{"compound": "Zn6Rh5Mg", "space_group": "Immm", "method": "r2SCAN meta-GGA", "ratio of absorption cross-section to particle volume for a small sphere suspended in water at wavelengths of 400 to 700 nm [μm²/μm³]": 20, "ratio of absorption cross-section to particle volume for a small sphere suspended in water at wavelengths of 700 to 1350 nm [μm²/μm³]": 5.3}
{"compound": "ZnLa2Si3", "space_group": "Fmmm", "method": "r2SCAN meta-GGA", "ratio of absorption cross-section to particle volume for a small sphere suspended in water at wavelengths of 400 to 700 nm [μm²/μm³]": 16, "ratio of absorption cross-section to particle volume for a small sphere suspended in water at wavelengths of 700 to 1350 nm [μm²/μm³]": 5.6}
{"compound": "Ca2Cu3", "space_group": "Immm", "method": "r2SCAN meta-GGA", "ratio of absorption cross-section to particle volume for a small sphere suspended in water at wavelengths of 400 to 700 nm [μm²/μm³]": 30, "ratio of absorption cross-section to particle volume for a small sphere suspended in water at wavelengths of 700 to 1350 nm [μm²/μm³]": 6.1}
{"compound": "In2Mg2Ca2N", "space_group": "I41/amd", "method": "r2SCAN meta-GGA", "ratio of absorption cross-section to particle volume for a small sphere suspended in water at wavelengths of 400 to 700 nm [μm²/μm³]": 14, "ratio of absorption cross-section to particle volume for a small sphere suspended in water at wavelengths of 700 to 1350 nm [μm²/μm³]": 3.5}
{"compound": "AlV3B4", "space_group": "Pmmm", "method": "r2SCAN meta-GGA", "ratio of absorption cross-section to particle volume for a small sphere suspended in water at wavelengths of 400 to 700 nm [μm²/μm³]": 12, "ratio of absorption cross-section to particle volume for a small sphere suspended in water at wavelengths of 700 to 1350 nm [μm²/μm³]": 5.3}
{"compound": "SnRh2BaGe", "space_group": "I4mm", "method": "r2SCAN meta-GGA", "ratio of absorption cross-section to particle volume for a small sphere suspended in water at wavelengths of 400 to 700 nm [μm²/μm³]": 18, "ratio of absorption cross-section to particle volume for a small sphere suspended in water at wavelengths of 700 to 1350 nm [μm²/μm³]": 5.6}
{"compound": "CoCrV", "space_group": "P4/nmm", "method": "r2SCAN meta-GGA", "ratio of absorption cross-section to particle volume for a small sphere suspended in water at wavelengths of 400 to 700 nm [μm²/μm³]": 7.7, "ratio of absorption cross-section to particle volume for a small sphere suspended in water at wavelengths of 700 to 1350 nm [μm²/μm³]": 2.7}
{"compound": "ordered HfGa1.5Al1.5", "space_group": "Pmmm", "method": "r2SCAN meta-GGA", "ratio of absorption cross-section to particle volume for a small sphere suspended in water at wavelengths of 400 to 700 nm [μm²/μm³]": 15, "ratio of absorption cross-section to particle volume for a small sphere suspended in water at wavelengths of 700 to 1350 nm [μm²/μm³]": 4.1}